Calculations on CaSb₄Te₇ (space group P3̄m1, #164) with diffusion Monte Carlo on cohesion (with LDA's fixed nodes, against r2SCAN) yield a ΔE_coh (DMC − DFT) of 0.10 eV/atom.
Calculations on fluorite-type strontium chloride (space group Fm3̄m, #225) with diffusion Monte Carlo on cohesion (with LDA's fixed nodes, against r2SCAN) yield a ΔE_coh (DMC − DFT) of 0.01 eV/atom.